Computed values

Q: What does hybrid DFT (HSE06) give for Rb$_2$Bi$_2$(SeO$_3$)$_3$F$_2$ in Cm?
A: The calculated E$_g$^dir is 4.55 eV, the calculated E$_g$^SOC is 3.82 eV and the calculated minimum vertical band gap in the presence of SOC is 3.86 eV.

Q: What does r2SCAN+rVV10 give for La6Ge2Te3S in C2/m?
A: The V/N is 31.4 Å^3/atom.

Q: What does DFT (r2SCAN) give for NiPdCu4 in P4/mmm?
A: The ω$_p$ is 5.96 eV, the root mean square (RMS) electron velocity on the Fermi surface is 6.89 ×10⁵ m/s, the λ × ρ$_0$ is 9.80 ×10⁻¹⁶ Ω m², the minimum plasma frequency is 5.86 eV, the plasma frequency along the direction where it is highest is 6.01 eV and the resistivity–mean free path product along the best axis is 9.39 ×10⁻¹⁶ Ω m².

Task: estimate the hybrid DFT (HSE06) result for Mg$_3$ZnO$_4$ in Pmn2$_1$.
Answer: calculated E$_g$^dir 4.55 eV